Calculated properties

1. lanthanum platinum silicide LaPt5Si3 (No. 63): r²SCAN density of states at the Fermi energy 0.30 per eV per atom
2. Ta4InAlC2 (P-6m2): r²SCAN density of states at the Fermi energy 0.38 per eV per atom
3. Au3In3Sb (R-3): r²SCAN density of states at the Fermi energy 0.36 per eV per atom
4. Sn4As2P (I-42m): r²SCAN+rVV10 density of states at the Fermi energy 0.53 per eV per atom